First-principles data

[r²SCAN+rVV10 shifted to the HSE06 gap] C2H14F4O5SZr in P-1: long-wavelength index of refraction = 1.55, electronic contribution to the dielectric constant = 2.40, refractive index at 589 nm = 1.56, long-wavelength birefringence = 0.073, Δn at 589 nm = 0.076, Abbe coefficient = 63
[r²SCAN+rVV10 shifted to the HSE06 gap] K2Sc2HfSe6 in C2/m: long-wavelength index of refraction = 2.46, electronic contribution to the dielectric constant = 6.05, refractive index at 589 nm = 2.71, long-wavelength birefringence = 0.266, Δn at 589 nm = 0.428, direct-transition absorption onset at α = 1 × 10⁴ cm⁻¹ = 2.83 eV
[r²SCAN shifted to the HSE06 gap] SrIn2NpF8 in Pmmm: long-wavelength index of refraction = 1.79, electronic contribution to the dielectric constant = 3.19, refractive index at 589 nm = 1.88, long-wavelength birefringence = 0.080, Δn at 589 nm = 0.114, direct-transition absorption onset at α = 1 × 10⁴ cm⁻¹ = 2.38 eV
[r²SCAN+rVV10 shifted to the HSE06 gap] Ba4SrCl10 in I4/m: long-wavelength index of refraction = 1.70, electronic contribution to the dielectric constant = 2.88, refractive index at 589 nm = 1.72, long-wavelength birefringence = 0.000, Δn at 589 nm = 0.000, Abbe coefficient = 48
[r²SCAN+rVV10 shifted to the HSE06 gap] La2AgGaTe5 in Cmc21: long-wavelength index of refraction = 3.36, electronic contribution to the dielectric constant = 11.3, refractive index at 589 nm = 3.86, long-wavelength birefringence = 0.123, Δn at 589 nm = 0.169, direct-transition absorption onset at α = 1 × 10⁴ cm⁻¹ = 1.14 eV
[r²SCAN+rVV10 shifted to the HSE06 gap] Cs2Bi2ZnSe5 in Pnma: long-wavelength index of refraction = 2.77, electronic contribution to the dielectric constant = 7.70, refractive index at 589 nm = 3.26, long-wavelength birefringence = 0.271, Δn at 589 nm = 0.752, direct-transition absorption onset at α = 1 × 10⁴ cm⁻¹ = 2.15 eV
[r²SCAN+rVV10 shifted to the HSE06 gap] Ag(HF2)2F2 in C2/m: long-wavelength index of refraction = 1.84, electronic contribution to the dielectric constant = 3.38, refractive index at 589 nm = 1.96, long-wavelength birefringence = 0.230, Δn at 589 nm = 0.224, direct-transition absorption onset at α = 1 × 10⁴ cm⁻¹ = 2.70 eV
[r²SCAN+rVV10 shifted to the HSE06 gap] Sr2GeSe2S2 in P21/m: long-wavelength index of refraction = 2.31, electronic contribution to the dielectric constant = 5.33, refractive index at 589 nm = 2.43, long-wavelength birefringence = 0.116, Δn at 589 nm = 0.137, direct-transition absorption onset at α = 1 × 10⁴ cm⁻¹ = 3.01 eV
[r²SCAN+rVV10 shifted to the HSE06 gap] Cs4As3 in Cmcm: long-wavelength index of refraction = 2.86, electronic contribution to the dielectric constant = 8.17, refractive index at 589 nm = 2.41, long-wavelength birefringence = 0.867, Δn at 589 nm = 0.578, direct-transition absorption onset at α = 1 × 10⁴ cm⁻¹ = 0.79 eV
[r²SCAN+rVV10 shifted to the HSE06 gap] Ca2YAgSe4 in P2/m: long-wavelength index of refraction = 2.48, electronic contribution to the dielectric constant = 6.13, refractive index at 589 nm = 2.65, long-wavelength birefringence = 0.045, Δn at 589 nm = 0.060, direct-transition absorption onset at α = 1 × 10⁴ cm⁻¹ = 2.85 eV
[r²SCAN+U shifted to the HSE06 gap] RbFePdF6 in P312: long-wavelength index of refraction = 1.50, electronic contribution to the dielectric constant = 2.26, refractive index at 589 nm = 1.52, long-wavelength birefringence = 0.056, Δn at 589 nm = 0.065, Abbe coefficient = 34
[r²SCAN shifted to the HSE06 gap + spin-orbit coupling] YBi7Ti6O24 in P1: long-wavelength index of refraction = 2.37, electronic contribution to the dielectric constant = 5.63, refractive index at 589 nm = 2.46, long-wavelength birefringence = 0.052, Δn at 589 nm = 0.062, Abbe coefficient = 21
[r²SCAN+rVV10 shifted to the HSE06 gap] C10H10AuCl5N2 in Ibam: long-wavelength index of refraction = 1.89, electronic contribution to the dielectric constant = 3.58, refractive index at 589 nm = 1.97, long-wavelength birefringence = 0.292, Δn at 589 nm = 0.355, direct-transition absorption onset at α = 1 × 10⁴ cm⁻¹ = 3.28 eV
[r²SCAN+rVV10 shifted to the HSE06 gap] ReIn2H5 in I4mm: long-wavelength index of refraction = 2.75, electronic contribution to the dielectric constant = 7.55, refractive index at 589 nm = 3.26, long-wavelength birefringence = 0.484, Δn at 589 nm = 0.939, direct-transition absorption onset at α = 1 × 10⁴ cm⁻¹ = 2.12 eV
[r²SCAN+rVV10 shifted to the HSE06 gap] La4N2Te3 in C2/m: long-wavelength index of refraction = 2.78, electronic contribution to the dielectric constant = 7.73, refractive index at 589 nm = 3.04, long-wavelength birefringence = 0.202, Δn at 589 nm = 0.601, direct-transition absorption onset at α = 1 × 10⁴ cm⁻¹ = 1.91 eV
[r²SCAN shifted to the HSE06 gap] Ga-1212 (Sr2YCu2GaO7): long-wavelength index of refraction = 2.11, electronic contribution to the dielectric constant = 4.43, refractive index at 589 nm = 2.23, long-wavelength birefringence = 0.313, Δn at 589 nm = 0.437, Abbe coefficient = 10
[r²SCAN+rVV10 shifted to the HSE06 gap] La2NI2F in Ibam: long-wavelength index of refraction = 2.19, electronic contribution to the dielectric constant = 4.79, refractive index at 589 nm = 2.27, long-wavelength birefringence = 0.090, Δn at 589 nm = 0.100, Abbe coefficient = 20
[r²SCAN+U shifted to the HSE06 gap] MgFeAl6Si2O12(BO3)2 in Pmc21: long-wavelength index of refraction = 1.61, electronic contribution to the dielectric constant = 2.60, refractive index at 589 nm = 1.63, long-wavelength birefringence = 0.024, Δn at 589 nm = 0.025, Abbe coefficient = 70
[r²SCAN+rVV10 shifted to the HSE06 gap] C6O2F4 in P21/c: long-wavelength index of refraction = 1.85, electronic contribution to the dielectric constant = 3.42, refractive index at 589 nm = 1.99, long-wavelength birefringence = 0.517, Δn at 589 nm = 0.721, Abbe coefficient = 5.7
[r²SCAN+rVV10 shifted to the HSE06 gap] ZnIn2Se2S2 in C2: long-wavelength index of refraction = 2.49, electronic contribution to the dielectric constant = 6.21, refractive index at 589 nm = 2.73, long-wavelength birefringence = 0.063, Δn at 589 nm = 0.149, direct-transition absorption onset at α = 1 × 10⁴ cm⁻¹ = 2.27 eV
[r²SCAN shifted to the HSE06 gap] AgPaV2O8 in P-3m1: long-wavelength index of refraction = 2.02, electronic contribution to the dielectric constant = 4.09, refractive index at 589 nm = 2.09, long-wavelength birefringence = 0.103, Δn at 589 nm = 0.099, Abbe coefficient = 22
[r²SCAN shifted to the HSE06 gap] corundum-type In2S3: long-wavelength index of refraction = 2.74, electronic contribution to the dielectric constant = 7.50, refractive index at 589 nm = 3.04, long-wavelength birefringence = 0.027, Δn at 589 nm = 0.051, direct-transition absorption onset at α = 1 × 10⁴ cm⁻¹ = 1.87 eV; vs observed: In2S3 (I41/amd): electronic permittivity 6.5; In2S3 (γ, P-3m1): refractive index 2.84 (300 K, Sb-doped)
[r²SCAN shifted to the HSE06 gap] K3Cd2SbO6 in C2/m: long-wavelength index of refraction = 1.86, electronic contribution to the dielectric constant = 3.44, refractive index at 589 nm = 1.89, long-wavelength birefringence = 0.067, Δn at 589 nm = 0.075, Abbe coefficient = 31
[r²SCAN shifted to the HSE06 gap] Na2ErSbS4 in P2/m: long-wavelength index of refraction = 2.64, electronic contribution to the dielectric constant = 6.97, refractive index at 589 nm = 2.93, long-wavelength birefringence = 0.265, Δn at 589 nm = 0.413, direct-transition absorption onset at α = 1 × 10⁴ cm⁻¹ = 2.37 eV